Computed values

According to MACE-MPA-0 (machine-learned potential), SmRuSi [P4/nmm] has a unit cell volume of 121.0 Å³, a number of atoms in the cell of 6 and a volume per atom of 20.17 Å³. According to r²SCAN+D3(BJ), C$_{2}$INO [P-1] has a unit cell volume of 212.0 Å³ and a number of atoms in the cell of 10. According to PBEsol, Rb3KI4 [Cmmm] has a unit cell volume of 754.3 Å³ and a number of atoms in the cell of 16. At the MACE-MPA-0 (machine-learned potential) level, Ba$_{3}$Bi$_{2}$O$_{8}$ [R-3m] shows a unit cell volume (hexagonal axes, 39 atoms) of 761.1 Å³. According to r²SCAN+U, CsPuBr2Cl6 [P-1] has a unit cell volume (Z = 1) of 358.5 Å³. According to r²SCAN+D3(BJ), Sn2S2SeTe [P3m1] has a unit cell volume of 155.7 Å³ and a number of formula units Z of 1. According to SCAN, SrHI$_{3}$O$_{9}$ [P2$_{1}$/c] has a unit cell volume (Z = 4) of 823.8 Å³. At the r²SCAN+U level, CuMn2Ti3(PO4)6 [P1] shows a unit cell volume of 443.9 Å³ and a number of atoms in the cell of 36. According to MACE-MPA-0+D3(BJ) (machine-learned potential), Hf$_{2}$N$_{2}$Se [Immm] has a unit cell volume (10 atoms) of 171.3 Å³ and a volume per atom of 17.13 Å³. According to r2SCAN, Ca$_{5}$TlSi$_{2}$ [I4/mcm] has a unit cell volume (Z = 4) of 921.3 Å³. According to LDA, NaBiO$_{3}$ (sodium bismuthate) [C2/m] has a unit cell volume of 293.3 Å³ and a number of formula units Z of 4. At the r²SCAN+rVV10 level, TiSn4O10 [P-1] shows a unit cell volume of 350.1 Å³ and a number of formula units Z of 2. At the LAK level, rock-salt HfN [Fm-3m] shows a unit cell volume (Z = 4) of 94.11 Å³ and a volume per atom of 11.76 Å³. At the r²SCAN+rVV10 level, Y$_{6}$Ir$_{5}$ [Immm] shows a unit cell volume of 467.9 Å³ and a number of formula units Z of 2. At the PBEsol level, La2ScAlO6 [P-6m2] shows a unit cell volume of 140.8 Å³ and a number of atoms in the cell of 10. At the HSE06 level, BeHg$_{2}$ZnTe$_{4}$ [R3m] shows a unit cell volume (hexagonal axes, 24 atoms) of 728.9 Å³.